| crystal | symmetry | theory | remark | magnetic moment per formula unit [μB] |
|---|---|---|---|---|
| Mn4ZnGaC2 | P-6m2 | DFT-r2SCAN | - | 0.00 |
| Zn11Sn3Ge4Sb2Te10 | I-4m2 | r²SCAN+rVV10 | - | 0.00 |
| selenious anhydride (SeO2) | P63/m | r²SCAN+rVV10 | - | 0.00 |
| AlSi6 | C2/c | DFT-r2SCAN | - | 0.00 |
| inverse Heusler Fe2NiSi | - | revTPSS | - | 4.89 |
| Ac6PtI10 | P-1 | r²SCAN+rVV10 | - | 0.00 |
| CeLi2In | Fm-3m | DFT-r2SCAN | another spin order may be lower | 1.08 |
| Ag2HgO2 | C2/c | r²SCAN+rVV10 | - | 0.00 |
| Ca2CePaP4 | P2/m | DFT-r2SCAN | - | 0.92 |
| B2 CoTi | - | DFT-PBEsol | doubtful: the run may have ended in a false, metastable or unconverged electronic or spin state | 0.00 |
| TiNbRu2 | Fm-3m | DFT-PBE | - | 0.00 |
| Mg2TaN2 | P-3m1 | r²SCAN+rVV10 | - | 0.00 |
| TbNi2Sb2 | P4/nmm | DFT-r2SCAN | 4f moments left out | 0.00 |
| KNaFeF4 | Amm2 | DFT-PBEsol | - | 0.00 |
| MgF2 | I41/amd | r²SCAN+rVV10 | - | 0.00 |
| ZrPtSn | F-43m | DFT-HSE06 | - | 0.00 |